Ag₅Cu₃ [C2/m, no. 12]
functional: DFT-PBEsol
unit cell volume (16 atoms): 235.4 Å³

GaAlNSb [Pmm2]
functional: DFT-PBE
unit cell volume (Z = 1): 76.43 Å³

BaAuTeF [P6̄m2, no. 187]
functional: r2SCAN+rVV10
unit cell volume (Z = 1): 103.8 Å³

Cs₂TeI₄ [I4/mmm, no. 139]
functional: DFT (LDA)
unit cell volume: 652.3 Å³
number of atoms in the cell: 14

Mn₂TiSe₄ [Cm, no. 8]
functional: PET-OMat-S (machine-learned potential)
unit cell volume (14 atoms): 280.4 Å³
volume per atom: 20.03 Å³

Ti₂FeCoSi [Cm, no. 8]
functional: DFT-r2SCAN
unit cell volume: 524.8 Å³
number of atoms in the cell: 40

Ge₂ZnO₃ [C2/m, no. 12]
functional: DFT-PBEsol
unit cell volume: 327.1 Å³
number of formula units Z: 4
volume per atom: 13.63 Å³

Ti₂Cr₂CN₃ [R3̄m, no. 166]
functional: MACE-MPA-0 (machine-learned potential)
unit cell volume (hexagonal axes): 213.4 Å³
number of formula units Z: 3

CdSb₂PbO₆ [R3, no. 146]
functional: DFT (LDA)
unit cell volume (hexagonal axes, Z = 3): 440.0 Å³

NaLi₂Se₂S₇ [Imm2, no. 44]
functional: r2SCAN+D3(BJ)-ATM
unit cell volume (24 atoms): 507.2 Å³

YSc₃Ir₄ [P4/mmm, no. 123]
functional: DFT-r2SCAN
unit cell volume: 139.4 Å³
number of formula units Z: 1

TlBa6Zr6TaO21 [R-3]
functional: DFT-r2SCAN
unit cell volume (hexagonal axes): 1538 Å³
number of formula units Z: 3

BaRhBiSb [Cmcm, no. 63]
functional: r2SCAN+rVV10
unit cell volume: 453.1 Å³
number of atoms in the cell: 16

Pb₂SrCaSe₄ [P2/m, no. 10]
functional: PET-MAD-S 1.6 (machine-learned potential)
unit cell volume (8 atoms): 233.3 Å³

indium sesquioxide [Pnma, no. 62]
functional: DFT-r2SCAN
unit cell volume: 237.2 Å³
number of atoms in the cell: 20
volume per atom: 11.86 Å³

Rb₂AgVS₄ [Fddd, no. 70]
functional: DFT-PBE
unit cell volume (Z = 8): 1907 Å³

MgHf₃Mo [P4/nmm, no. 129]
functional: DFT-r2SCAN
unit cell volume (10 atoms): 208.8 Å³
volume per atom: 20.88 Å³

K5RbAu2Br4 [C2]
functional: DFT-r2SCAN
unit cell volume: 896.7 Å³
number of atoms in the cell: 24

Ca₂(O₂)Cl₂ [C2/m, no. 12]
functional: r2SCAN+rVV10
unit cell volume (12 atoms): 230.6 Å³
volume per atom: 19.22 Å³

cadmium(II) sulfide [R3m, no. 160]
functional: PET-OMAD-S (machine-learned potential)
unit cell volume (hexagonal axes): 1188 Å³
number of formula units Z: 24

Ca₃La₃Sb₄ [Cmmm, no. 65]
functional: DFT-r2SCAN
unit cell volume (40 atoms): 1296 Å³

MnFeGeO4 [Pnma]
functional: r2SCAN+U+rVV10
unit cell volume: 328.7 Å³
number of atoms in the cell: 28

zinc-blende gallium antimonide [F4̄3m, no. 216]
functional: HSEsol
unit cell volume (8 atoms): 224.5 Å³

Ru₂FeGa [Fm3̄m, no. 225]
functional: DFT-r2SCAN
unit cell volume (16 atoms): 210.9 Å³